First-principles data

With r2SCAN, we obtain for LaCrRuP₂ (I4̄m2) a theoretical VBM–CBM gap of 0.0 eV.
Calculations on CaBi(BF₄)F₆ (P2₁/c) with r2SCAN yield a 2p-projected electron count per F site in the occupied bands of 5.6 and a fluorine 2p band centre (filled states only, valence band top at zero) of -1.47 eV.